{"formula": "collinsite (Ca2Mg(PO4)2·2H2O)", "case": "missing hydrogen atom, atomic position 2i: 0.08, 0.17, 0.68", "xc": "DD-RSH-CAM", "ε(1+/0) − E_v [eV]": 2.58, "E_c − ε(1+/0) [eV]": 7.33, "ε(0/1−) − E_v [eV]": 3.49, "E_c − ε(0/1−) [eV]": 6.42}
{"formula": "As2BrHSr4", "sg": "R-3m, rhombohedral", "xc": "DFT-PBEsol", "Θ_D (elastic) [K]": 212.4}